First-principles data

compound & space group & method & result \\
\hline
KHTeOF4 & P21 & r2SCAN shifted to the HSE06 gap & refractive index at 589 nm (at 20° from c) 1.52; refractive index at 589 nm (along b) 1.58; refractive index at 589 nm (at 36° from a) 1.59 \\
TlAc(SeO4)2 & C2/m & r2SCAN shifted to the HSE06 gap & refractive index at 589 nm (at 14° from a) 1.75; refractive index at 589 nm (along b) 1.77; refractive index at 589 nm (at 11° from c) 1.82 \\
CsYCuBr5 & C2/c & r2SCAN+rVV10 shifted to the HSE06 gap & refractive index at 589 nm (at 27° from c) 1.84; refractive index at 589 nm (at 48° from a) 1.89; refractive index at 589 nm (along b) 1.90 \\
Tl3CrBr6 & P21/c & r2SCAN+U+rVV10 shifted to the HSE06 gap & refractive index at 589 nm (at 28° from a) 2.39; refractive index at 589 nm (at 58° from c) 2.44; refractive index at 589 nm (along b) 2.58 \\
Rb2MoCl6 & R-3m & r2SCAN+U+rVV10 shifted to the HSE06 gap & refractive index at 589 nm (across c) 2.04; refractive index at 589 nm (along c) 2.00 \\
Sr11Ge4N6 & P4/nbm & r2SCAN shifted to the HSE06 gap & refractive index at 589 nm (across c) 2.53; refractive index at 589 nm (along c) 2.71 \\
Li2ZnHfO4 & I-4m2 & r2SCAN shifted to the HSE06 gap & refractive index at 589 nm (across c) 1.95; refractive index at 589 nm (along c) 1.99 \\
RbKGa2Cl8 & R-3 & r2SCAN+rVV10 shifted to the HSE06 gap & refractive index at 589 nm (across c) 1.67; refractive index at 589 nm (along c) 1.66 \\